Calculated properties

According to r2SCAN+rVV10, glassy Al$_{2}$O$_{3}$-ZrO$_{2}$ (49.3 mol% Al$_{2}$O$_{3}$, balance ZrO$_{2}$) (remark: a learned potential made the glass) has a dens. of 4.098 g/cm³, a tensile modulus of 142 GPa, an average cation coordination number of 5.30, a mean bond length of 1.951 Å and an energy of formation from the elements of -3.37 eV/atom.

At the r2SCAN+rVV10 level, glassy SnO$_{2}$-Ga$_{2}$O$_{3}$-HfO$_{2}$ (22.4 mol% HfO$_{2}$ and 17.6 mol% Ga$_{2}$O$_{3}$, balance SnO$_{2}$) (remark: a learned potential made the glass) shows a mass density ρ$_{m}$ of 6.80 g/cm³.

According to DFT (r2SCAN), Pd$_{4}$ZrHfBa$_{2}$ (P4/mmm, no. 123) has a crystallographic density D$_{x}$ of 8.73 g/cm³, an energy above the convex hull of competing phases of 99 meV per atom, a cohesive energy per atom of 4.62 eV/atom and a DOS at the Fermi level of 0.79 per eV per atom.

At the DFT (r2SCAN) level, c-trizirconium tetranitride shows a crystallographic density D$_{x}$ of 7.04 g/cm³, an energy above the convex hull of competing phases of 61 meV per atom and a cohesive energy per atom of 6.92 eV/atom. Measurements on it find a density of 7.15 g/cm³ (cubic (c-Zr3N4)).

According to DFT (r2SCAN), Ti$_{5}$TlO$_{4}$Te$_{2}$ (P4/mmm, no. 123) has a crystallographic density D$_{x}$ of 6.16 g/cm³, an energy above the convex hull of competing phases of 34 meV per atom, a cohesive energy per atom of 5.51 eV/atom and a DOS at the Fermi level of 0.52 per eV per atom.

At the DFT (r2SCAN) level, scandium pyrosilicate (Sc$_{2}$Si$_{2}$O$_{7}$) (P-1, no. 2) shows a crystallographic density D$_{x}$ of 3.70 g/cm³, an energy above the convex hull of competing phases of 72 meV per atom and a cohesive energy per atom of 6.76 eV/atom. Experimentally, Sc2Si2O7 (thortveitite, C2/m) has a density of 3.3 g/cm³.

At the DFT (r2SCAN) level, In$_{6}$Cu$_{6}$Y (Immm, no. 71) shows a crystallographic density D$_{x}$ of 8.50 g/cm³, an energy above the convex hull of competing phases of -3 meV per atom, a cohesive energy per atom of 3.42 eV/atom and a DOS at the Fermi level of 0.22 per eV per atom.

At the r2SCAN+U level, CaCu2O3 (Cmmm) shows a crystallographic density D$_{x}$ of 5.01 g/cm³ and an energy above the convex hull of competing phases of 40 meV per atom.

At the hybrid DFT (HSE06) level, CuCsF$_{6}$ (R-3, no. 148) shows a crystallographic density D$_{x}$ of 3.586 g/cm³, a ⟨d$_{NN}$⟩ of 1.932 Å, an a-axis lattice constant of 7.904 Å, a lattice constant c of 7.970 Å and an average of the 6 shortest interatomic distances from the Cu site of 1.752 Å.

At the DFT-PBEsol level, KLiZnTe2 (I-4m2) shows a crystallographic density D$_{x}$ of 4.400 g/cm³, a ⟨d$_{NN}$⟩ of 2.904 Å, an a-axis lattice constant of 4.339 Å, a lattice constant c of 14.70 Å and an average of the 4 shortest interatomic distances from the Zn site of 2.706 Å.

According to DFT (r2SCAN), SrLa4Ge2BiO (I4/mcm) has a crystallographic density D$_{x}$ of 6.30 g/cm³, an energy above the convex hull of competing phases of 23 meV per atom, a cohesive energy per atom of 4.86 eV/atom and a DOS at the Fermi level of 0.48 per eV per atom.

According to DFT (r2SCAN), NiCr$_{3}$Ru$_{4}$B$_{8}$O$_{24}$ (P-1, no. 2) has a crystallographic density D$_{x}$ of 5.07 g/cm³, an energy above the convex hull of competing phases of 33 meV per atom, a cohesive energy per atom of 6.01 eV/atom and a DOS at the Fermi level of 0.20 per eV per atom.

According to r2SCAN+rVV10, glassy Zn$_{0.74}$In$_{0.26}$O$_{1.13}$ (remark: a learned potential made the glass) has a mass density ρ$_{m}$ of 6.00 g/cm³.

According to DFT (r2SCAN), PtLi (P-6m2, no. 187) has a crystallographic density D$_{x}$ of 12.33 g/cm³, an energy above the convex hull of competing phases of -71 meV per atom, a cohesive energy per atom of 4.26 eV/atom and a DOS at the Fermi level of 0.28 per eV per atom.

According to r2SCAN+rVV10, amorphous Ge36Se42S22 (remark: a learned potential made the glass) has a dens. of 3.788 g/cm³, a tensile modulus of 17.895 GPa, an average number of nearest neighbors per atom of 2.713, a mean bond length of 2.337 Å and an energy of formation from the elements of -0.228 eV/atom.

According to r2SCAN+rVV10, amorphous Zn53Hf17Sn16In14 oxide (remark: a learned potential made the glass) has a mass density ρ$_{m}$ of 6.96 g/cm³.